Calculated properties

We ran spin-polarised G0W0@r²SCAN (with r²SCAN+U's spin-orbit coupling added) on MgVO₃ (magnesium vanadium oxide) in Cmcm (start: r²SCAN) and found that its Eg (r²SCAN+G₀W₀+SOC) is 3.59 eV, its conduction band edge spin splitting (r2SCAN+G0W0 with SOC) is 0.00 eV and its spin-orbit-corrected offset of the lowest empty d level above EC in single-shot GW starting from r2SCAN is 0.00 eV.